First-principles data

Zr3VN2 (Amm2) was studied in PET-MAD-S 1.6 (machine-learned potential), where its lowest optical phonon at the zone centre (negative if imaginary) equals -45.80 cm⁻¹.

Within r2SCAN+rVV10, TlTaOCl4 (C2, no. 5) is found to have an electron mass (along c) of 0.48 m_e and an electron mass (along b) of 1.1 m_e.

yttrium tungsten oxide (Y5W2O12) (C2/m, no. 12) was studied in r2SCAN+U+rVV10, where its density equals 6.68 g/cm³ and its energy above competing phases equals 24 meV/atom.

strontium silver gallium nitride (SrAgGaN) (P4/nmm, no. 129) was studied in PET-MAD-S 1.6 (machine-learned potential), where its shear modulus (Hill average) equals 34.81 GPa, its Young's modulus (Hill average) equals 89.83 GPa, its elastic constant C11 equals 96.69 GPa, its elastic constant C12 equals 53.14 GPa, its elastic constant C13 equals 53.38 GPa and its elastic constant C33 equals 137.0 GPa.

A15 Nb3Bi was studied in DFT-r2SCAN, where its mean on site force constant (Nb) equals 166 N/m and its mean on site force constant (Bi) equals 193 N/m.

KCa3RhO6 (R-3c) was studied in DFT-r2SCAN, where its energy above hull equals 72 meV/atom, its cohesive energy equals 4.90 eV/atom and its density equals 4.13 g/cm³.

Within DFT-r2SCAN, LiNiN (Pmc21) is found to have an electron density of states mass of 1.3 m_e, an effective density of conduction states at 300 K of 3.5e+19 per cm³, a distance to the next conduction band of its spin of 0.01 eV, a hole mass of 1.3 m_e, a hole density of states mass of 2.5 m_e and an effective density of valence states at 300 K of 9.8e+19 per cm³.

Within DFT-r2SCAN, Ca5Rh2Zn5 intermetallic (C2/m, no. 12) is found to have an elastic constant (C11) of 64.7 GPa, an elastic constant (C12) of 33.9 GPa, an elastic constant (C13) of 28.7 GPa, an elastic constant (C22) of 67.1 GPa, an elastic constant (C23) of 33.0 GPa and an elastic constant (C33) of 62.3 GPa.

half-Heusler TaCoSn was studied in r2SCAN+rVV10, where its bulk modulus equals 184 GPa.

Within DFT-r2SCAN, GdH3 (P-3c1) is found to have a largest spin moment within a sphere of 6.82 μB and a best other order less best altermagnet of -0.3 meV per magnetic atom.

monolayer MoSi2N4 on NiSi2(110) was studied in r2SCAN+rVV10, where its unrelaxed work of separation equals 0.339 J/m², its spacing equals 3.47 Å, its work function of the contact equals 4.80 eV and its change of vacuum level on adding the sheet equals -0.377 eV.

Within r2SCAN+U shifted to the HSE06 gap, potassium titanium fluoride (K3TiF6) (P-1, no. 2) is found to have an onset of direct absorption at 1 per μm of 8.07 eV, a computed onset above band gap of 4.70 eV, an onset of direct absorption at 10 per μm of 8.35 eV, a direct absorption at 589 nm of 0.00 per μm and an efficiency of an ideal solar cell 0.5 μm thick by direct absorption of 0.0 %.

Within DFT-r2SCAN, terbium rhodium antimonide (Tb4Rh7Sb6) (Im-3m, no. 229) is found to have a resistivity rise at 300 K of 0.35 % per K, a resistivity at 77 K of 17 μΩ cm, a resistivity of 8nm wire along best of three axes at 300 K of 110 μΩ cm, a current weighted mean free path at 300 K of 3.0 nm, a Drude lifetime at 300 K of 8.5 fs and an electronic thermal conductivity by Wiedemann Franz at 300 K of 8.4 W/(m K).

monolayer GaTe on ZrSiS was studied in r2SCAN+rVV10, where its unrelaxed work of separation equals 0.289 J/m², its spacing equals 3.29 Å, its work function of the contact equals 4.81 eV and its change of vacuum level on adding the sheet equals -0.123 eV.

Yttrium substituting for scandium in LaScAl2 intermetallic (Fm-3m, no. 225) (1 in 8) was studied in HSE12s, where its density of states within about 0.4 eV of the Fermi level equals 0.369 states/eV per atom.

strontium zirconium selenide (Sr2ZrSe4) (Pbca, no. 61) was studied in DFT-r2SCAN, where its formation energy equals -1.96 eV/atom.